{"formula": "In2BNP2", "sg": "No. 8", "case": "-2.25% uniaxial strain along [001], other dimensions held", "xc": "r2SCAN", "lowest zone-center optical phonon frequency (negative if imaginary) [1/cm]": 76.93}
{"formula": "LaSeCl", "sg": "Pmmn", "xc": "r²SCAN+D3(BJ)", "lowest zone-center optical phonon frequency (negative if imaginary) [1/cm]": -36.91}
{"formula": "K3NaCl4", "sg": "No. 65", "xc": "r²SCAN+D4", "lowest zone-center optical phonon frequency (negative if imaginary) [1/cm]": 62.66, "direction-averaged optical dielectric constant": 2.301, "direction-averaged n(0)": 1.517}
{"formula": "In2Ga3P2As3", "sg": "No. 44", "xc": "HSE06", "lowest zone-center optical phonon frequency (negative if imaginary) [1/cm]": 53.00}
{"formula": "Hf3Te2", "sg": "I4/mmm", "xc": "HSE06+D3(BJ)", "lowest zone-center optical phonon frequency (negative if imaginary) [1/cm]": 70.37}
{"formula": "CoAl5", "sg": "Pmmm", "xc": "r2SCAN", "lowest zone-center optical phonon frequency (negative if imaginary) [1/cm]": 122.5}
{"formula": "ZnCd4S2Se3", "sg": "No. 160", "case": "+2% biaxial strain in the (0001) plane, other dimensions held", "xc": "PBEsol", "lowest zone-center optical phonon frequency (negative if imaginary) [1/cm]": 27.01}
{"formula": "Cs2SiF6 (caesium hexafluorosilicate)", "sg": "No. 225", "xc": "r2SCAN", "lowest zone-center optical phonon frequency (negative if imaginary) [1/cm]": 67.60}
{"formula": "CrTe2", "sg": "P63/mmc", "xc": "r²SCAN+rVV10", "remark": "not the ground state; doubtful", "lowest zone-center optical phonon frequency (negative if imaginary) [1/cm]": 14.16}
{"formula": "KSnH", "sg": "No. 11", "xc": "PBEsol", "lowest zone-center optical phonon frequency (negative if imaginary) [1/cm]": 72.30}
{"formula": "GaAl2N3", "sg": "P3m1", "xc": "r2SCAN", "lowest zone-center optical phonon frequency (negative if imaginary) [1/cm]": 154.4, "average lattice thermal conductivity at 300 K [W/m-K]": 141.7, "in-plane (⊥ c) lattice thermal conductivity at 300 K [W/m-K]": 169.4, "lattice thermal conductivity parallel to c (300 K) [W/m-K]": 86.35, "κl,avg (300 K, no isotope scattering) [W/m-K]": 150.0}
{"formula": "TaW2MoAs4", "sg": "No. 25", "xc": "PBEsol", "lowest zone-center optical phonon frequency (negative if imaginary) [1/cm]": 74.06, "λ": 0.322, "electronic MFP λe (T = 300 K) [nm]": 6.241}
{"formula": "wolframite-type gallium orthotantalate", "sg": "No. 13", "case": "-1.2% biaxial strain in the (001) plane", "xc": "MACE-MPA-0+D3(BJ) (machine-learned potential)", "lowest zone-center optical phonon frequency (negative if imaginary) [1/cm]": 112.6}
{"formula": "Cs3Bi3Te2SSe3", "sg": "No. 8", "xc": "PBEsol", "lowest zone-center optical phonon frequency (negative if imaginary) [1/cm]": 34.34}
{"formula": "Ta5Fe", "sg": "No. 123", "case": "+1.2% biaxial strain in the (100) plane", "xc": "PET-OMat-S (machine-learned potential)", "lowest zone-center optical phonon frequency (negative if imaginary) [1/cm]": 55.75}
{"formula": "Y6MoO12", "sg": "No. 148", "case": "+3% uniaxial strain along [11-20]", "xc": "r2SCAN", "lowest zone-center optical phonon frequency (negative if imaginary) [1/cm]": 96.09, "direction-averaged optical dielectric constant": 4.452, "direction-averaged n(0)": 2.110}
{"formula": "BaNiCu2", "sg": "No. 160", "xc": "HSE06", "lowest zone-center optical phonon frequency (negative if imaginary) [1/cm]": 43.56}
{"formula": "Mg4TeSe3", "sg": "Pm-3m", "case": "+2% biaxial strain in the (111) plane", "xc": "PET-OMat-S (machine-learned potential)", "lowest zone-center optical phonon frequency (negative if imaginary) [1/cm]": 46.57}
{"formula": "Si5C4Ge", "sg": "No. 8", "xc": "r2SCAN", "lowest zone-center optical phonon frequency (negative if imaginary) [1/cm]": 135.5}
{"formula": "Ta5Ru", "sg": "No. 12", "xc": "HSE06", "lowest zone-center optical phonon frequency (negative if imaginary) [1/cm]": 121.2}
{"formula": "RbKPtH2", "sg": "No. 160", "xc": "r2SCAN", "lowest zone-center optical phonon frequency (negative if imaginary) [1/cm]": 73.92, "direction-averaged optical dielectric constant": 3.146, "direction-averaged n(0)": 1.774, "birefringence Δn (ne − no)": -0.092}
{"formula": "Co3NiFe4", "sg": "No. 229", "xc": "MACE-MPA-0 (machine-learned potential)", "lowest zone-center optical phonon frequency (negative if imaginary) [1/cm]": 116.4}
{"formula": "LaIrGeN", "sg": "P4/nmm", "xc": "HSE06", "lowest zone-center optical phonon frequency (negative if imaginary) [1/cm]": 64.15}
{"formula": "ScGaAlN3", "sg": "No. 156", "case": "-0.5% uniaxial strain along [1-100]", "xc": "PBEsol", "lowest zone-center optical phonon frequency (negative if imaginary) [1/cm]": 132.3, "average lattice thermal conductivity at 300 K [W/m-K]": 10.71, "in-plane (⊥ c) lattice thermal conductivity at 300 K [W/m-K]": 12.09, "lattice thermal conductivity parallel to c (300 K) [W/m-K]": 7.957, "κl,avg (300 K, no isotope scattering) [W/m-K]": 10.75}